Calculated properties

compound  symmetry  case  method  remark  result
Br2 Cd1 Se1 Sn1  Cmcm, no. 63  gap: G0W0, wavelength: 589, thickness: 500  an independent-particle absorption spectrum (r²SCAN+rVV10, shifted to G0W0's gap)  -  Abbe number 13.7
RbSn2F5  Imm2  -  an independent-particle absorption spectrum (r²SCAN+rVV10, shifted to HSE06's gap)  on HSE06's gap  Abbe number 19.6; absorption coefficient at 240 nm 69.99 per μm
Hf2 O7 Sc2  Amm2, no. 38  -  r²SCAN with independent particles and HSE06's gap  -  Abbe number 41.3
Al1 F4 Li1  Cccm, no. 66  gap: HSE06, wavelength: 589, thickness: 500  an independent-particle absorption spectrum (r²SCAN, shifted to HSE06's gap)  -  Abbe number 140.3
Lu1 Na1 S2  R-3m, no. 166  gap: HSE06, wavelength: 450, thickness: 500  an independent-particle absorption spectrum (r²SCAN+rVV10, shifted to HSE06's gap)  -  Abbe number 17.9
Pb(OH)2  Pna21  gap: HSE06, wavelength: 589, thickness: 500  an independent-particle absorption spectrum (r²SCAN+rVV10, shifted to HSE06's gap)  -  Abbe number 23.4
Li4 Mo1 O5  Cc, no. 9  gap: HSE06, wavelength: 1550, thickness: 500  an independent-particle absorption spectrum (r²SCAN+rVV10, shifted to HSE06's gap)  -  Abbe number 18.6